DFT results

We ran TPSS on the tungsten silicide WSi (P4/nmm, No. 129) and found that its unit-cell volume is 55.65 Å³, its number of atoms in the cell is 4 and its volume per atom is 13.91 Å³.
When BaSb2Fe2O7 (R32) is calculated with PBE+U, the unit cell volume (hexagonal axes) is 691.2 Å³ and the number of atoms in the cell is 36.
We ran r²SCAN on MoTcAl2Si2 (P4mm) and found that its volume of the conventional unit cell (6 atoms) is 82.98 Å³ and its volume per atom is 13.83 Å³.
When Li2SO4·H2O (P21, No. 4) is calculated with GGA-PBE, the cell volume V (20 atoms) is 216.4 Å³.
When the zinc phosphide ZnP3 (R-3m, No. 166) is calculated with PET-OMat-S (machine-learned potential), the unit cell volume (hexagonal axes, 24 atoms) is 421.8 Å³ and the volume per atom is 17.58 Å³.
We ran PET-MAD-S 1.6 (machine-learned potential) on the potassium scandium silver telluride KSc2AgTe4 (P2/m, No. 10) and found that its volume of the conventional unit cell (8 atoms) is 238.4 Å³ and its volume per atom is 29.79 Å³.
We ran r²SCAN on the Ti-W-Ru-Co compound Ti3WRu3Co (P4mm, No. 99) and found that its cell volume (Z = 1) is 113.8 Å³.
When Heusler ScPd2Ga is calculated with r²SCAN, the unit cell volume (Z = 4) is 254.4 Å³ and the volume per atom is 15.90 Å³.
When the potassium nickel molybdenum oxide K2NiMo2O8 (Cmce, No. 64) is calculated with r²SCAN+U, the unit cell volume (104 atoms) is 1753 Å³ and the volume per atom is 16.86 Å³.
We ran HSE06 on HgMn3Se3Te (P3m1, No. 156) (remark: not the ground state) and found that its unit cell volume (Z = 1) is 228.3 Å³.
When SnSi7C8 (P3m1) is calculated with GFN1-xTB (tight binding), the unit-cell volume is 184.4 Å³, the number of formula units Z is 1 and the volume per atom is 11.52 Å³.
When ScRhSe (F-43m) is calculated with optB88-vdW, the cell volume V (12 atoms) is 230.1 Å³.
When KC3O4N3 (C2/c) is calculated with r²SCAN+rVV10, the unit cell volume (Z = 4) is 592.7 Å³ and the volume per atom is 13.47 Å³.
When ZrTiO4 (P2/c) is calculated with MACE-MPA-0 (machine-learned potential), the cell volume V is 160.6 Å³ and the number of atoms in the cell is 12.
We ran r²SCAN on PrThPd6 (Fm-3m) and found that its volume of the unit cell (32 atoms) is 585.9 Å³ and its volume per atom is 18.31 Å³.
We ran r²SCAN on the iridium zinc tin germanide Ir4Zn2SnGe (P4/mmm, No. 123) and found that its unit cell volume is 116.2 Å³ and its number of formula units Z is 1.
We ran r²SCAN on LiBeSi3N5 (Cm, No. 8) and found that its unit cell volume is 361.2 Å³ and its number of atoms in the cell is 40.
When zinc-blende cobalt mononitride is calculated with r²SCAN, the cell volume is 75.14 Å³ and the number of formula units Z is 4.
We ran r²SCAN on Ca3Zn (Pnma) and found that its volume of the conventional unit cell is 550.5 Å³ and its number of formula units Z is 4.
We ran rev-vdW-DF2 on the tantalum tungsten sulfide TaWS4 (P-6m2, No. 187) and found that its unit-cell volume is 111.9 Å³ and its number of atoms in the cell is 6.
We ran mBEEF on the Zr-Ir-Cd compound Zr2Ir3Cd2 (R-3m, No. 166) and found that its conventional cell volume (hexagonal axes) is 388.8 Å³, its number of atoms in the cell is 21 and its volume per atom is 18.52 Å³.
We ran N12 on cadmium zirconate (R-3c, No. 167) and found that its unit-cell volume (hexagonal axes, Z = 6) is 382.0 Å³.
When the zirconium platinum silicide Zr2PtSi2 (P4/mbm, No. 127) is calculated with mBEEF, the unit-cell volume is 164.9 Å³ and the number of atoms in the cell is 10.
When the titanium hafnium carbide Ti3HfC3 (Cmcm, No. 63) is calculated with HSE06, the volume of the conventional unit cell (28 atoms) is 335.3 Å³.